Simulation summary

We ran r2SCAN+SOC on Sn2YZn in P4/nmm and found that its unit cell volume (8 atoms) is 185.9 Å³.
We ran r2SCAN on Ba3HfO9Sn2 in P4/mmm and found that its unit cell volume is 213.6 Å³, its number of formula units Z is 1 and its volume per atom is 14.24 Å³.
We ran PET-OMat-S (machine-learned potential) on AgGaGeSe4 in I-4 and found that its cell volume (Z = 2) is 370.0 Å³ and its volume per atom is 26.43 Å³.
We ran r2SCAN on Ag2BiGaSe4 in I-4 and found that its cell volume V is 452.8 Å³ and its number of atoms in the cell is 16.
We ran r2SCAN on AgInMg2Se4 in Cm and found that its volume of the unit cell is 434.1 Å³ and its number of atoms in the cell is 16.
When Ba2ZnBi2 in Cmc21 is calculated with PET-OMat-S (machine-learned potential), the unit cell volume (Z = 4) is 792.2 Å³.
We ran r2SCAN+rVV10 on tantalum trisulfide in C2/m and found that its conventional cell volume (Z = 12) is 942.7 Å³.
When AgSr2Zn in Amm2 is calculated with LDA, the volume of the conventional unit cell is 229.2 Å³ and the number of formula units Z is 2.
When AsSiTe2Ti2 in P-4m2 is calculated with r2SCAN+rVV10, the volume of the unit cell is 126.4 Å³ and the number of formula units Z is 1.
We ran EAM (force field) on Au3Cu in P4/mmm and found that its cell volume V is 62.85 Å³, its number of atoms in the cell is 4 and its volume per atom is 15.71 Å³.
We ran r2SCAN on Ge2Ni2Y in I4/mmm and found that its volume of the unit cell is 159.0 Å³ and its number of formula units Z is 2.
When ordered Ga0.25Al0.75P in P63mc is calculated with r2SCANh, the volume of the unit cell (16 atoms) is 327.0 Å³.
We ran SevenNet-l3i5 (machine-learned potential) on BaPt2Se3 in P41212 and found that its volume of the conventional unit cell is 665.2 Å³, its number of atoms in the cell is 24 and its volume per atom is 27.71 Å³.
We ran LDA on BaSrF4 in P4/mmm and found that its unit-cell volume is 99.79 Å³ and its number of formula units Z is 1.
We ran PBEsol on AuInSb2 in Pmm2 and found that its unit cell volume is 94.04 Å³, its number of formula units Z is 1 and its volume per atom is 23.51 Å³.
We ran r2SCAN on Pb4SnSe2Te3 in R-3m and found that its unit cell volume (hexagonal axes, Z = 3) is 964.6 Å³.